Q: What does DFT (r2SCAN) give for Ba2SrGe2 [P21/c]?
A: The cell volume V (Z = 10) is 1795 Å³.